Crystal	Symmetry	Method	Remark	Volume of the unit cell (Z = 4) [Å³]
Co2B	I4/mcm	PBE	doubtful	105.1